DFT results

Formula; Symmetry; System; Method; Result
CoNiCu3; Imm2; at 5 GPa; PBEsol; "longest center-to-vertex distance in the Co coordination polyhedron 2.495 angstrom; dilatation ΔV/V -2.469 %"
monoclinic PdCo3SiGe3; Cm, monoclinic; (100) in-plane biaxial strain of -0.8%; r2SCAN; "longest center-to-vertex distance in the Co coordination polyhedron 2.798 angstrom; strain component in the direction normal to (100) 0.952 %"